DFT results

- Ta3Mn2Ru in P4/mmm, #123: r2SCAN net moment per formula unit 0.00 μB
- NiIn2SnO6 in R3, #146: PBEsol (remark: other calculations of this phase find no net moment) net moment per formula unit 2.00 μB
- YMgAuO3 in P63mc: r2SCAN net moment per formula unit 0.00 μB
- KLiTe in P4/nmm, #129: r2SCAN net moment per formula unit 0.00 μB
- HfZrAg2Ga2 in P-6m2: r2SCAN net moment per formula unit 0.00 μB
- La2CoPdC in P4/mmm: r2SCAN net moment per formula unit 0.00 μB
- inverse spinel CoGa2O4 in Imma, #74: PBE+D3 (remark: D3 may have made this false; in its own antiferromagnetic order) net moment per formula unit 0.00 μB
- NaHfO(AsO4) in C2/c, #15: r2SCAN net moment per formula unit 0.00 μB
- CsInTe2 in C2/c: r2SCAN+rVV10 net moment per formula unit 0.00 μB
- Fe3Ni4Pt4 in Immm, #71: r2SCAN net moment per formula unit 14.0 μB
- ReAlSi in I4mm, #107: r2SCAN net moment per formula unit 0.00 μB
- LiYS2 in R-3m, #166: r2SCAN+rVV10 net moment per formula unit 0.00 μB
- K3SbO4 in P2/c: r2SCANh net moment per formula unit 0.00 μB
- Cu2AsF in P1, #1: r2SCAN+rVV10 net moment per formula unit 0.00 μB
- Ba3FeO4 in R-3c, #167: r2SCAN+U net moment per formula unit 0.00 μB
- MnNiZn2 in P4/mmm, #123: LDA (remark: another spin order may be lower) net moment per formula unit 2.48 μB
- BiMgSe2I in C2/m, #12: r2SCAN+rVV10 net moment per formula unit 0.00 μB
- CaCdO2 in I4_1/amd, #141: HSE06 net moment per formula unit 0.00 μB
- Ta2N in P-3m1: r2SCAN net moment per formula unit 0.00 μB
- Cu3Sc2AlO6 in P6_322, #182: r2SCAN net moment per formula unit 0.00 μB
- SrCaFeBiO6 in F-43m, #216: PBE (remark: another spin order may be lower) net moment per formula unit 2.88 μB
- TlAgBe2Te4 in I-4, #82: r2SCAN net moment per formula unit 0.00 μB
- MnCoRuSn in F-43m, #216: r2SCAN net moment per formula unit 0.00 μB
- CsSmHf2O6 in Pmc2_1, #26: r2SCAN (remark: 4f moments left out) net moment per formula unit 0.00 μB
- PtAuF6 in Cmcm, #63: r2SCAN net moment per formula unit 0.00 μB
- Cs2Pt3Po4 in Fmmm: r2SCAN+rVV10 net moment per formula unit 0.00 μB
- ThOs2Ge2 in P4/nmm, #129: r2SCAN net moment per formula unit 0.00 μB
- XA-type Fe2CoSi: PBE0 (remark: in its own antiferromagnetic order) net moment per formula unit 0.00 μB
- FePd3Ni12 in P4/mmm: r2SCAN (remark: another spin order may be lower) net moment per formula unit 12.78 μB
- Ba3CaGe2 in Ibam, #72: r2SCAN+rVV10 net moment per formula unit 0.00 μB
- Ag2CdSiTe2Se2 in C2, #5: r2SCAN net moment per formula unit 0.00 μB
- K2SrBr3Cl in Pmc21: r2SCAN net moment per formula unit 0.00 μB